When holes in BaNNbO2 (P4mm) is calculated with r2SCAN + SOC, the maximum PF/τ at room temperature is 69 ×10¹⁰ W/(m K² s), the maximum PF/τ at 600 K is 120 ×10¹⁰ W/(m K² s) and the maximum PF/τ at 900 K is 150 ×10¹⁰ W/(m K² s).
We ran r2SCAN + SOC on holes in BiInTe (Pnma) (remark: The undoped crystal's own electrons and holes change the coefficient by 10 μV/K or more up to 10¹⁹ per cm³ at 600 K and up to 10²⁰ at 900 K, and the second set's often at heavier doping and lower temperature too. Those values, of which some even have their sign reversed, hang on the gap, and on giving electrons and holes the same relaxation time. r2SCAN usually makes a gap too narrow. HSE06 gives these bands a gap of 0.37 eV) and found that its maximum PF/τ at room temperature is 7.5 ×10¹⁰ W/(m K² s), its maximum PF/τ at 600 K is 17 ×10¹⁰ W/(m K² s) and its maximum PF/τ at 900 K is 23 ×10¹⁰ W/(m K² s).